{"compound": "O4SZn", "space_group": "I-4", "method": "r2SCAN meta-GGA", "max. thickness-shear k² [%]": 15.5, "largest thin-film transverse piezoelectric coefficient e31,f [C/m2]": 0.50, "max. harvester FoM e31,f²/ε [GPa]": 5.8}